Calculated properties

Crystal  Space group  Method  Remark  Result
HfPt$_2$Se$_4$Te$_2$  P$\bar{3}$m1  r2SCAN+rVV10  -  unit-cell volume 218.0 Å³; number of atoms in the cell 9
Ti2W2C3  C2/m  HSE06  -  unit-cell volume (14 atoms) 155.0 Å³
TaSTe  F$\bar{4}$3m  r2SCAN  -  unit-cell volume 1189 Å³; number of formula units Z 16
Cd$_3$MgS$_3$Te  R3m  PET-OMAD-S (machine-learned potential)  -  unit-cell volume (hexagonal axes, 24 atoms) 632.7 Å³; volume per atom 26.36 Å³
monoclinic Ac1 F6 K2 Rb1  C2/m, #12  r2SCAN  -  unit-cell volume 451.8 Å³; number of atoms in the cell 20
Ga$_3$PAs$_2$  I$\bar{4}$m2  LDA  -  unit-cell volume 254.8 Å³; number of atoms in the cell 12
CsLi$_2$BiBr$_6$  R$\bar{3}$  r2SCAN+D3(BJ)  -  unit-cell volume (hexagonal axes, Z = 3) 1088 Å³
C1b MnAuSb  -  PBE  not the ground state  unit-cell volume (12 atoms) 267.8 Å³
WCo7  Fm-3m  r2SCAN  -  unit-cell volume 356.4 Å³; number of atoms in the cell 32; volume per atom 11.14 Å³
Sr$_3$HfZr$_2$O$_9$  P4/mmm  PBEsol  -  unit-cell volume (15 atoms) 210.0 Å³; volume per atom 14.00 Å³
PbLa$_2$O$_4$  Cmcm  PBE  -  unit-cell volume 513.5 Å³; number of atoms in the cell 28
MgCoIn$_4$  Pmma  r2SCAN  -  unit-cell volume 254.3 Å³; number of atoms in the cell 12
K$_2$MgSiS$_4$  P2$_1$  r2SCAN+rVV10  -  unit-cell volume (Z = 2) 399.2 Å³; volume per atom 24.95 Å³
rock-salt SrS  Fm-3m  PET-MAD-S 1.6 (machine-learned potential)  -  unit-cell volume (Z = 4) 221.2 Å³
Xe (xenon)  P6$_3$/mmc  PET-MAD-S 1.6+D3(BJ) (machine-learned potential)  -  unit-cell volume (2 atoms) 116.8 Å³
half-Heusler TiNiSn  F-43m  r2SCAN  -  unit-cell volume 205.9 Å³; number of formula units Z 4
Co$_2$IrAg  Pmm2  MACE-MPA-0 (machine-learned potential)  -  unit-cell volume 55.54 Å³; number of atoms in the cell 4; volume per atom 13.89 Å³
Sc$_3$In$_3$GaN$_7$  R3m  r2SCAN  -  unit-cell volume (hexagonal axes, Z = 3) 488.6 Å³
Fe$_2$Co$_2$Ni  C2/m  EAM (force field)  -  unit-cell volume (10 atoms) 112.4 Å³; volume per atom 11.24 Å³
Pb$_2$STe  R$\bar{3}$m  MACE-MPA-0 (machine-learned potential)  -  unit-cell volume (hexagonal axes, 12 atoms) 375.4 Å³
TiWGe$_2$Si$_2$  F222  HSE06  -  unit-cell volume 348.0 Å³; number of atoms in the cell 24
KIF2  P63/mmc  PET-MAD-S 1.6 (machine-learned potential)  -  unit-cell volume 209.0 Å³; number of atoms in the cell 8
Ge$_4$TeSe$_3$  R3m  r2SCAN  doubtful: it relaxed to a cell whose proportions differ from the given one's by over 8%  unit-cell volume (hexagonal axes, 24 atoms) 602.0 Å³
O (oxygen)  Cmcm  BLYP+D3(BJ)  -  unit-cell volume (8 atoms) 96.38 Å³